Calculated properties

We ran DFT (r2SCAN) on NdRh4B4 (P42/nmc) and found that its rate of change of the top mode's frequency with pressure is 6.1 cm-1/GPa, its Grüneisen parameter of the highest-frequency mode is 2.03, its lowest mode gamma of vibrations at 50 cm-1 or higher is 0.7 and its K_0 is 236 GPa.